Calculated properties

Task: estimate the r²SCAN result for Hf2CuCo3 (P63/mmc) (remark: another spin order may be lower).
Answer: total magnetic moment 3.20 μB per formula unit

Q: What does HSEsol give for Li2AuP (P63/mmc)?
A: The net magnetic moment is 0.00 μB per formula unit.

Task: estimate the r²SCAN result for ZrTaBe4 (P6/mmm).
Answer: magnetic moment 0.00 μB per formula unit

Q: What does DFT-LDA give for TaRe2S5Se (P3m1)?
A: The magnetic moment is 0.00 μB/formula unit.